## LiTl₃Co₂Cl₈ [P-3m1, trigonal]
r2SCAN+U+rVV10 results
net moment: 0.00 μB/formula unit

## LaCoAs [I4₁md, tetragonal]
SCAN+rVV10 results
remark: another spin order may be lower
net magnetic moment: 1.00 μB per formula unit

## AlB2-type MnB₂ [P6/mmm, hexagonal]
HSE results
magnetic moment per formula unit: 0.00 μB

## LaIrCu [Imma, orthorhombic]
r²SCAN results
total spin moment: 0.00 μB per formula unit

## Ca₆Cu₅PS₇ [P6₃/mmc, hexagonal]
r²SCAN results
total moment μ_tot: 0.00 μB per formula unit

## Cr₂V₂O₇ [Ima2, orthorhombic]
r²SCAN results
remark: another spin order may be lower
magnetic moment: 8.00 μB per formula unit

## Co3Pt6Ni2Pd [P-1]
GGA-PBEsol results
remark: another spin order may be lower
magnetic moment per formula unit: 9.21 μB

## MgFe₂F₆ [Pnnm, orthorhombic]
r2SCAN+U results
magnetic moment: 0.00 μB per formula unit

## VSnS₂Se₂ [P3m1, trigonal]
r2SCAN+D3(BJ) results
remark: another spin order may be lower
magnetic moment: 1.02 μB/formula unit

## SrBe₂P₂ [I4/mmm, tetragonal]
GGA-PBE results
net magnetic moment: 0.00 μB per formula unit

## Mo₂OsAs₇ [I4/mmm, tetragonal]
r2SCAN+rVV10 results
total spin moment: 0.00 μB/formula unit

## TiV₄O₁₂ [P2₁3, cubic]
r2SCAN+U results
net moment per formula unit: 0.00 μB

## L12 Pt3Pb [Pm-3m]
r²SCAN results
total moment μ_tot: 0.00 μB per formula unit

## Ca₃AgZn [P2₁/m, monoclinic]
r²SCAN results
magnetic moment per formula unit: 0.00 μB

## V₄Mn₅Ru [P4/mmm, tetragonal]
r²SCAN results
total moment μ_tot: 4.17 μB per formula unit

## MgMnIn4Se8 [R3m]
r2SCAN+rVV10 results
total magnetic moment: 0.00 μB per formula unit

## HfTi2Al4 [I4/mmm]
r²SCAN results
remark: the magnetic order is undecided
magnetic moment: 0.00 μB per formula unit

## BaIr2O6 [P-31m]
r²SCAN results
magnetic moment: 0.00 μB/formula unit

## BiGaSe₃ [Ama2, orthorhombic]
r2SCAN+rVV10 results
total magnetic moment: 0.00 μB/formula unit

## Rb₂YbZnF₆ [Fm-3m, cubic]
r²SCAN results
total spin moment per formula unit: 0.00 μB

## Sr₂FeNiO₆ [P4/mmm, tetragonal]
PBE+U results
net magnetic moment: 4.33 μB per formula unit

## L10 CoPd
DFT-LDA results
net moment per formula unit: 2.22 μB

## Ac₂Al₉ [I4/mmm, tetragonal]
r²SCAN results
magnetic moment: 0.00 μB per formula unit

## LiScSb [P4/nmm, tetragonal]
r2SCAN+rVV10 results
remark: the magnetic order is undecided
magnetic moment: 0.79 μB per formula unit

## L10 CrPt
r²SCAN results
magnetic moment per formula unit: 0.00 μB

## 2H-VSe₂
LDA (VWN) results
remark: other calculations of this phase find no net moment
total magnetic moment: 0.82 μB per formula unit

## Rb₂Au₂Zn [Cmcm, orthorhombic]
r²SCAN results
magnetic moment: 0.00 μB/formula unit

## Mn₅Fe₂Pt₃ [P4/mmm, tetragonal]
WC results
remark: another spin order may be lower
net moment per formula unit: 18.68 μB

## NaGe₂Cl₅ [C2, monoclinic]
rev-vdW-DF2 results
magnetic moment per formula unit: 0.00 μB

## Pt5Ni4Co [P4/mmm]
GGA-PBEsol results
remark: another spin order may be lower
total magnetization per formula unit: 5.94 Bohr magnetons

## NaAg₇Au₈F₃₂ [I422, tetragonal]
PBE0 results
total spin moment: 0.00 μB/formula unit

## TlZn₂InF₆ [Fm-3m, cubic]
PBE0 results
total spin moment: 0.00 μB/formula unit